First-principles data

Task: estimate the r2SCAN+rVV10 result for Cd3TeO5 (No. 71).
Answer: volume of the conventional unit cell (18 atoms) 259.4 Å³

Task: estimate the DFT-r2SCAN result for Cs2NaSbF6 (No. 225).
Answer: volume of the conventional unit cell (Z = 4) 747.6 Å³

Task: estimate the r2SCAN+rVV10 result for CsInCl3 (Fm-3m).
Answer: volume of the conventional unit cell 1295 Å³, number of formula units Z 8 and volume per atom 32.37 Å³

Task: estimate the DFT-r2SCAN result for ZrVSi (No. 62).
Answer: volume of the conventional unit cell (Z = 4) 196.6 Å³

Task: estimate the TPSS result for NiCoSi2 (No. 123).
Answer: volume of the conventional unit cell (4 atoms) 42.66 Å³ and volume per atom 10.67 Å³

Q: What does DFT-r2SCAN give for KCaBiI6 (No. 149)?
A: The volume of the conventional unit cell is 421.8 Å³ and the number of formula units Z is 1.

Task: estimate the DFT-PBE result for ZrB2C2 (No. 55).
Answer: volume of the conventional unit cell (Z = 4) 188.2 Å³ and volume per atom 9.410 Å³

Q: What does DFT-r2SCAN give for Cr8B (No. 186)?
A: The volume of the conventional unit cell (18 atoms) is 218.5 Å³.

Q: What does r2SCAN+D3(BJ) give for TiSn3S6Te2 (P3m1)?
A: The volume of the conventional unit cell (12 atoms) is 290.1 Å³.

Task: estimate the DFT-r2SCAN result for Zr2V3Fe (No. 166).
Answer: volume of the conventional unit cell (hexagonal axes) 290.2 Å³, number of formula units Z 3 and volume per atom 16.12 Å³

Task: estimate the PET-MAD-S 1.6 (machine-learned potential) result for Ge2SSe3 (No. 5).
Answer: volume of the conventional unit cell 325.2 Å³ and number of formula units Z 2

Q: What does DFT (LDA) give for ZrScGa4 (P6/mmm)?
A: The volume of the conventional unit cell (Z = 1) is 99.26 Å³.

Task: estimate the DFT (LDA) result for MgZnO2 (No. 160).
Answer: volume of the conventional unit cell (hexagonal axes) 275.5 Å³, number of formula units Z 6 and volume per atom 11.48 Å³

Task: estimate the r2SCAN+rVV10 result for bismuth tetroxide (No. 15).
Answer: volume of the conventional unit cell (24 atoms) 335.8 Å³

Task: estimate the r2SCAN+rVV10 result for Ca3ZrSe4 (No. 156).
Answer: volume of the conventional unit cell 191.0 Å³, number of atoms in the cell 8 and volume per atom 23.88 Å³

Q: What does PET-OMat-S (machine-learned potential) give for filled skutterudite CeFe4P12 (No. 204)?
A: The volume of the conventional unit cell (Z = 2) is 471.9 Å³.

Task: estimate the PET-OMat-S (machine-learned potential) result for NaYGe2O6 (P4/mmm).
Answer: volume of the conventional unit cell (Z = 1) 107.3 Å³

Task: estimate the DFT (LDA) result for HgBiAsSe (No. 160).
Answer: volume of the conventional unit cell (hexagonal axes) 379.3 Å³, number of atoms in the cell 12 and volume per atom 31.61 Å³

Q: What does DFT-r2SCAN give for Ba3AsN (No. 221)?
A: The volume of the conventional unit cell is 158.7 Å³, the number of atoms in the cell is 5 and the volume per atom is 31.74 Å³.

Q: What does OFR2 give for Ti4NbC4 (No. 87)?
A: The volume of the conventional unit cell (18 atoms) is 205.0 Å³.

Q: What does PET-OMat-S (machine-learned potential) give for Na4Ni5Pd (No. 8)?
A: The volume of the conventional unit cell is 357.5 Å³ and the number of atoms in the cell is 20.

Task: estimate the DFT-r2SCAN result for Zr2AgGa (Pmm2).
Answer: volume of the conventional unit cell (Z = 1) 77.41 Å³ and volume per atom 19.35 Å³

Q: What does r2SCAN+rVV10 give for Sc2CuSe (No. 63)?
A: The volume of the conventional unit cell is 302.4 Å³ and the number of formula units Z is 4.

Task: estimate the AM05 result for Rb2CuVS4 (No. 70).
Answer: volume of the conventional unit cell (Z = 8) 1732 Å³